Simulation summary

r²SCAN run on Mg5Zr4 (I4/mmm) finished: energy above hull = 33 meV/atom, cohesive energy = 3.47 eV/atom, states at Fermi level = 0.52 per eV per atom, unenhanced Sommerfeld coefficient = 10.89 mJ/(mol K²), density = 3.94 g/cm³
PET-MAD, anharmonic (SCPH), at 300 K, on a structure that the potential relaxed and DFT didn't run on Rb3LiBr4 (R-3c), temperature: 300 finished: volume at 300 K by SCPH in a learned potential = 38.69 Å³ per atom, vibrational entropy at 300 K by SCPH in a learned potential = 401.6 J/(mol K)
r²SCAN+rVV10 run on HgCd3S4 (Pmn21) finished: isochoric heat capacity (50 K) = 75.2 J/(mol K), isochoric heat capacity (100 K) = 123.2 J/(mol K), isochoric heat capacity (200 K) = 171.2 J/(mol K), isochoric heat capacity (298 K) = 185.6 J/(mol K), isochoric heat capacity (600 K) = 196.0 J/(mol K), isochoric heat capacity (1000 K) = 198.4 J/(mol K)
r²SCAN run on pure Ni3Sn2 finished: volume change on forming from the elements = -14.33 %, heat of formation = -128.25 kJ/mol, energy above competing phases = -18.70 kJ/mol
GGA-PBEsol run on TaW2N3 (R32) finished: mean linear thermal expansion coefficient at 300 K = 6.091 10⁻⁶/K, mean Grüneisen parameter at 300 K = 2.197, heat capacity at constant pressure at 300 K = 122.16 J/(mol K), entropy at 298.15 K = 125.88 J/(mol K)
r²SCAN run on Mg4AgGa (C2/m) finished: energy above hull = 50 meV/atom, cohesive energy = 2.20 eV/atom, states at Fermi level = 0.32 per eV per atom, unenhanced Sommerfeld coefficient = 4.56 mJ/(mol K²), density = 3.84 g/cm³
r²SCAN run on La3Ni8Rh (R-3m) finished: energy above hull = 16 meV/atom, cohesive energy = 4.86 eV/atom, states at Fermi level = 0.58 per eV per atom, unenhanced Sommerfeld coefficient = 16.4 mJ/(mol K²), density = 8.88 g/cm³
r²SCAN, harmonic, at constant volume run on Na3LiMo6Se8 (P-1) finished: harmonic heat capacity at 298 K by r2SCAN = 416 J/(mol K)
r²SCAN run on Hf6SnSb2 (P-62m) finished: energy above hull = 42 meV/atom, cohesive energy = 5.61 eV/atom, states at Fermi level = 0.29 per eV per atom, unenhanced Sommerfeld coefficient = 6.12 mJ/(mol K²), density = 12.03 g/cm³, formation energy with spin-orbit coupling = -0.446 eV/atom
PBEsol+DMFT run on nickel(II) selenide (NiSe) (R-3m), ultrathin sheet, 4L finished: electronic heat capacity coefficient γ = 4.590 mJ/(mol K²)
r²SCAN run on Ti4VSi3 (I4/mcm) finished: energy above hull = 20 meV/atom, cohesive energy = 5.46 eV/atom, states at Fermi level = 0.66 per eV per atom, unenhanced Sommerfeld coefficient = 12.48 mJ/(mol K²), density = 4.63 g/cm³
r²SCAN run on HfNi4Au (F-43m) finished: energy above hull = 0.0 meV/atom, cohesive energy = 5.16 eV/atom, states at Fermi level = 0.62 per eV per atom, unenhanced Sommerfeld coefficient = 8.70 mJ/(mol K²), density = 13.17 g/cm³, formation energy with spin-orbit coupling = -0.438 eV/atom
PBEsol+DMFT run on CuNiSb2 (P-3m1) finished: electronic heat capacity coefficient γ = 3.788 mJ/(mol K²)
r²SCAN, quasi-harmonic to first order, at constant pressure, with the electrons' part, if any run on Os7RhSi8 (R3) finished: heat capacity at constant pressure at 300 K by r2SCAN = 354 J/(mol K)
r²SCAN run on V2GeN (R-3m) finished: energy above hull = 67 meV/atom, cohesive energy = 5.29 eV/atom, states at Fermi level = 0.52 per eV per atom, unenhanced Sommerfeld coefficient = 4.88 mJ/(mol K²), density = 6.45 g/cm³
r²SCAN run on CaZrP (P4/nmm) finished: energy above hull = 97 meV/atom, cohesive energy = 4.79 eV/atom, states at Fermi level = 0.26 per eV per atom, unenhanced Sommerfeld coefficient = 1.80 mJ/(mol K²), density = 4.07 g/cm³
r²SCAN+rVV10 run on K2Cu2PuTe4 (C2/m) finished: energy above hull = 3 meV/atom, cohesive energy = 3.56 eV/atom, states at Fermi level = 0.49 per eV per atom, unenhanced Sommerfeld coefficient = 10.35 mJ/(mol K²), density = 5.98 g/cm³, formation energy with spin-orbit coupling = -0.917 eV/atom
PBEsol+DMFT at 600 K with a fixed double counting run on V3CSb (Cmcm) finished: magnetic ions' share of the states at the poorer edge of the gap by DMFT, taken as 0 if there is no gap or a wide band sets it = 0.00 %, electronic heat capacity coefficient by DMFT = 15.20 mJ/(mol K²)
r²SCAN run on Sc2MgN (Cmcm) finished: energy above hull = 59 meV/atom, cohesive energy = 4.70 eV/atom, states at Fermi level = 0.64 per eV per atom, unenhanced Sommerfeld coefficient = 6.04 mJ/(mol K²), density = 3.07 g/cm³
PBEsol+DMFT run on Zr2Ni2Sn (P42/mnm) finished: electronic heat capacity coefficient γ = 8.415 mJ/(mol K²)
r²SCAN+U run on Mn2FeCr3O8 (R-3m) finished: vibrational entropy (50 K) = 8 J/(mol K), vibrational entropy (100 K) = 41 J/(mol K), vibrational entropy (200 K) = 136 J/(mol K), vibrational entropy (298 K) = 227 J/(mol K), vibrational entropy (600 K) = 434 J/(mol K), vibrational entropy (1000 K) = 605 J/(mol K)
PBEsol+DMFT run on BaLaCuO4 (I4mm) finished: electronic heat capacity coefficient γ = 5.894 mJ/(mol K²)
r²SCAN+rVV10 run on nevskite (bismuth monoselenide) (BiSe) finished: energy above hull = 5 meV/atom, cohesive energy = 2.98 eV/atom, states at Fermi level = 0.06 per eV per atom, unenhanced Sommerfeld coefficient = 0.26 mJ/(mol K²), density = 7.96 g/cm³, formation energy with spin-orbit coupling = -0.289 eV/atom [measured: density = 8.31 g/cm³ (nevskite, from X-ray cell), formation enthalpy = -44 kJ/mol (298.15 K, solution calorimetry)]
r²SCAN+rVV10 run on TiTe2 (P63mc) finished: energy above hull = 7 meV/atom, cohesive energy = 4.13 eV/atom, states at Fermi level = 0.45 per eV per atom, unenhanced Sommerfeld coefficient = 3.18 mJ/(mol K²), density = 6.03 g/cm³, formation energy with spin-orbit coupling = -0.821 eV/atom [measured: TiTe2 (P-3m1): cohesive energy = 3.84 eV per atom (heats of formation), formation enthalpy = -50.9 kcal/mol, or -0.736 eV/atom; TiTe2 (hexagonal, P-3m1): density = 6.34 g/cm³]